First-principles data

## monoclinic Ge5C3 (#8)
HSE06 results
unit cell volume (16 atoms): 228.9 Å³

## tetragonal InTe (#140)
SevenNet-0 (machine-learned potential) results
unit cell volume (16 atoms): 543.2 Å³